We ran DFT-r2SCAN on Rh3Zn3Sb (space group R-3m) and found that its unscreened Drude plasma energy is 3.73 eV, its smallest principal Drude plasma energy ħω_p is 3.65 eV, its energy of the lowest-lying plasmon is 13.92 eV, its localized surface plasmon resonance quality factor −ε_1/ε_2 at 633 nm is 0.43, its solar absorptance of an opaque sample is 40 % and its VLT (10 nm film) is 25 %.

We ran DFT-r2SCAN on V4Mo3Al (space group P4/mmm) and found that its unscreened Drude plasma energy is 4.07 eV, its smallest principal Drude plasma energy ħω_p is 3.60 eV, its energy of the lowest-lying plasmon is 15.84 eV, its localized surface plasmon resonance quality factor −ε_1/ε_2 at 633 nm is 0.15, its solar absorptance of an opaque sample is 35 % and its VLT (10 nm film) is 16 %.

We ran DFT-r2SCAN on Zr2S3 (zirconium sulfide) (space group C2/m, #12) and found that its unscreened Drude plasma energy is 3.92 eV, its smallest principal Drude plasma energy ħω_p is 3.13 eV, its energy of the lowest-lying plasmon is 20.14 eV, its localized surface plasmon resonance quality factor −ε_1/ε_2 at 633 nm is 0.47, its solar absorptance of an opaque sample is 53 % and its VLT (10 nm film) is 67 %.

We ran DFT-r2SCAN on Ca3Ag8Ga3 intermetallic (space group Immm, #71) and found that its unscreened Drude plasma energy is 4.72 eV, its smallest principal Drude plasma energy ħω_p is 4.06 eV, its energy of the lowest-lying plasmon is 9.26 eV, its localized surface plasmon resonance quality factor −ε_1/ε_2 at 633 nm is 1.4, its solar absorptance of an opaque sample is 23 % and its VLT (10 nm film) is 33 %.

We ran DFT-r2SCAN on InGa2Al intermetallic (space group P4/mmm, #123) and found that its unscreened Drude plasma energy is 10.74 eV, its smallest principal Drude plasma energy ħω_p is 10.34 eV, its energy of the lowest-lying plasmon is 13.08 eV, its localized surface plasmon resonance quality factor −ε_1/ε_2 at 633 nm is 3.1, its solar absorptance of an opaque sample is 8 % and its VLT (10 nm film) is 9 %.

We ran DFT-r2SCAN on VCr3 intermetallic (space group Cmcm, #63) and found that its unscreened Drude plasma energy is 4.53 eV, its smallest principal Drude plasma energy ħω_p is 4.34 eV, its energy of the lowest-lying plasmon is 10.07 eV, its solar absorptance of an opaque sample is 46 %, its VLT (10 nm film) is 13 % and its width of the hyperbolic region is 0.00 eV.

When DyNiGa4 intermetallic (space group Cmcm, #63) is calculated with DFT-r2SCAN, the unscreened Drude plasma energy is 4.82 eV, the smallest principal Drude plasma energy ħω_p is 3.65 eV, the energy of the lowest-lying plasmon is 14.66 eV, the localized surface plasmon resonance quality factor −ε_1/ε_2 at 633 nm is 0.12, the solar absorptance of an opaque sample is 36 % and the VLT (10 nm film) is 17 %.

We ran DFT-r2SCAN on BaIrZnIn2 intermetallic (space group P4/mmm, #123) and found that its unscreened Drude plasma energy is 2.99 eV, its smallest principal Drude plasma energy ħω_p is 2.86 eV, its energy of the lowest-lying plasmon is 11.67 eV, its solar absorptance of an opaque sample is 56 %, its VLT (10 nm film) is 25 % and its width of the hyperbolic region is 0.00 eV.

When ScAuAl intermetallic (space group Pnma, #62) is calculated with DFT-r2SCAN, the unscreened Drude plasma energy is 3.69 eV, the smallest principal Drude plasma energy ħω_p is 3.04 eV, the energy of the lowest-lying plasmon is 13.53 eV, the solar absorptance of an opaque sample is 45 %, the VLT (10 nm film) is 29 % and the width of the hyperbolic region is 0.00 eV.

We ran DFT-r2SCAN on HgPdRh2O6 (mercury palladium rhodium oxide) (space group Cmmm, #65) and found that its unscreened Drude plasma energy is 2.45 eV, its smallest principal Drude plasma energy ħω_p is 1.47 eV, its energy of the lowest-lying plasmon is 8.27 eV, its solar absorptance of an opaque sample is 65 %, its VLT (10 nm film) is 42 % and its width of the hyperbolic region is 0.00 eV.

When YPt2ZnAl intermetallic (space group I-4m2, #119) is calculated with DFT-r2SCAN, the unscreened Drude plasma energy is 5.77 eV, the smallest principal Drude plasma energy ħω_p is 5.04 eV, the energy of the lowest-lying plasmon is 13.46 eV, the localized surface plasmon resonance quality factor −ε_1/ε_2 at 633 nm is 0.96, the solar absorptance of an opaque sample is 32 % and the VLT (10 nm film) is 43 %.

We ran DFT-r2SCAN on Y2Ir3CuGe4 (yttrium iridium copper germanide) (space group P-4m2, #115) and found that its unscreened Drude plasma energy is 4.22 eV, its smallest principal Drude plasma energy ħω_p is 2.36 eV, its energy of the lowest-lying plasmon is 18.37 eV, its localized surface plasmon resonance quality factor −ε_1/ε_2 at 633 nm is 0.57, its solar absorptance of an opaque sample is 40 % and its VLT (10 nm film) is 41 %.

We ran DFT-r2SCAN on Y5MgAg6 intermetallic (space group Immm, #71) and found that its unscreened Drude plasma energy is 3.73 eV, its smallest principal Drude plasma energy ħω_p is 3.44 eV, its energy of the lowest-lying plasmon is 11.54 eV, its localized surface plasmon resonance quality factor −ε_1/ε_2 at 633 nm is 0.67, its solar absorptance of an opaque sample is 36 % and its VLT (10 nm film) is 50 %.

When Sr3In2Sn2 intermetallic (space group C2/m, #12) is calculated with DFT-r2SCAN, the unscreened Drude plasma energy is 2.69 eV, the smallest principal Drude plasma energy ħω_p is 1.86 eV, the energy of the lowest-lying plasmon is 10.95 eV, the solar absorptance of an opaque sample is 54 %, the VLT (10 nm film) is 28 % and the width of the hyperbolic region is 0.17 eV.

When Mg4Ir3Cu intermetallic (space group I4/mmm, #139) is calculated with DFT-r2SCAN, the unscreened Drude plasma energy is 5.64 eV, the smallest principal Drude plasma energy ħω_p is 5.29 eV, the energy of the lowest-lying plasmon is 15.89 eV, the localized surface plasmon resonance quality factor −ε_1/ε_2 at 633 nm is 0.73, the solar absorptance of an opaque sample is 31 % and the VLT (10 nm film) is 30 %.

When Sc6Ni2Au intermetallic (space group Immm, #71) is calculated with DFT-r2SCAN, the unscreened Drude plasma energy is 1.71 eV, the smallest principal Drude plasma energy ħω_p is 1.53 eV, the energy of the lowest-lying plasmon is 12.84 eV, the localized surface plasmon resonance quality factor −ε_1/ε_2 at 633 nm is 0.21, the solar absorptance of an opaque sample is 43 % and the VLT (10 nm film) is 30 %.

We ran r2SCAN+rVV10 on Y4RuSe2 (space group Cmcm) and found that its unscreened Drude plasma energy is 1.78 eV, its smallest principal Drude plasma energy ħω_p is 1.27 eV, its energy of the lowest-lying plasmon is 15.78 eV, its solar absorptance of an opaque sample is 55 %, its VLT (10 nm film) is 39 % and its width of the hyperbolic region is 0.00 eV.

We ran DFT-r2SCAN on CrFe4Pd (space group F-43m) and found that its unscreened Drude plasma energy is 4.20 eV, its energy of the lowest-lying plasmon is 9.61 eV, its localized surface plasmon resonance quality factor −ε_1/ε_2 at 633 nm is 0.10, its solar absorptance of an opaque sample is 38 %, its VLT (10 nm film) is 20 % and its average interband ε₂ between 800 and 2500 nm is 48.

When Cu5Au intermetallic (space group Cm, #8) is calculated with DFT-r2SCAN, the unscreened Drude plasma energy is 7.67 eV, the smallest principal Drude plasma energy ħω_p is 7.10 eV, the localized surface plasmon resonance quality factor −ε_1/ε_2 at 633 nm is 0.94, the solar absorptance of an opaque sample is 23 %, the VLT (10 nm film) is 33 % and the width of the hyperbolic region is 0.00 eV.

We ran DFT-r2SCAN on Pd7In3 intermetallic (space group C2/m, #12) and found that its unscreened Drude plasma energy is 4.50 eV, its smallest principal Drude plasma energy ħω_p is 3.77 eV, its localized surface plasmon resonance quality factor −ε_1/ε_2 at 633 nm is 0.52, its solar absorptance of an opaque sample is 35 %, its VLT (10 nm film) is 25 % and its width of the hyperbolic region is 0.00 eV.

When Ir2InSi (iridium indium silicide) (space group P2/m, #10) is calculated with DFT-r2SCAN, the unscreened Drude plasma energy is 5.90 eV, the smallest principal Drude plasma energy ħω_p is 5.22 eV, the energy of the lowest-lying plasmon is 20.18 eV, the solar absorptance of an opaque sample is 47 %, the VLT (10 nm film) is 29 % and the width of the hyperbolic region is 0.00 eV.

When VPdCu intermetallic (space group P4/nmm, #129) is calculated with DFT-r2SCAN, the unscreened Drude plasma energy is 4.67 eV, the smallest principal Drude plasma energy ħω_p is 3.93 eV, the energy of the lowest-lying plasmon is 10.52 eV, the localized surface plasmon resonance quality factor −ε_1/ε_2 at 633 nm is 0.04, the solar absorptance of an opaque sample is 35 % and the VLT (10 nm film) is 15 %.

We ran DFT-r2SCAN on NdGa2Al2 intermetallic (space group I4/mmm, #139) and found that its unscreened Drude plasma energy is 5.55 eV, its smallest principal Drude plasma energy ħω_p is 5.05 eV, its energy of the lowest-lying plasmon is 14.08 eV, its localized surface plasmon resonance quality factor −ε_1/ε_2 at 633 nm is 0.16, its solar absorptance of an opaque sample is 36 % and its VLT (10 nm film) is 17 %.

When AgTeSe2 (space group I4/mmm, #139) is calculated with DFT-r2SCAN, the unscreened Drude plasma energy is 7.22 eV, the energy of the lowest-lying plasmon is 3.38 eV, the energy width of the transparent range above the plasmon is 0.00 eV, the localized surface plasmon resonance quality factor −ε_1/ε_2 at 633 nm is 4.3, the solar absorptance of an opaque sample is 13 % and the VLT (10 nm film) is 46 %.